Computed values

r2SCAN predicts that EuY3S6 (space group P21/m) has a formation energy of -2.29 eV/atom.

r2SCAN predicts that Sc5Mg4Co2 (space group Pbam) has a formation energy of -0.09 eV/atom.

r2SCAN+U gives Co5AlO8 (space group R-3m) a formation energy of -1.69 eV/atom.

r2SCAN gives Ag6VF12 (space group R-3) a formation energy of -1.76 eV/atom.

optB86b-vdW predicts that SnBi4Po7 (space group P-3m1) has a formation energy of -0.14 eV/atom.

HSE06 gives Hf6ZrTiO2 (space group P4/mmm) a formation energy of -1.04 eV/atom.

LDA predicts that Rh2PtGa (space group P4/mmm) (remark: doubtful: it includes the strain energy of another functional's geometry) has a formation energy of -0.32 eV/atom.

HSE06 gives MgCd4Te2Se3 (space group P1) (remark: doubtful: it includes the strain energy of another functional's geometry) a formation energy of -0.80 eV/atom.

PBEsol predicts that MgHgSi2P4 (space group I-4) has a formation energy of -0.27 eV/atom.

r2SCAN predicts that CuHgF7 (space group P-1) has a formation energy of -1.26 eV/atom.

PET-OMAD-S (machine-learned potential) gives HfZrRu2As2 (space group P-4m2) a formation energy of -0.55 eV/atom.

PBEsol predicts that Ba2LuBiO6 (space group Fm-3m) has a formation energy of -2.48 eV/atom.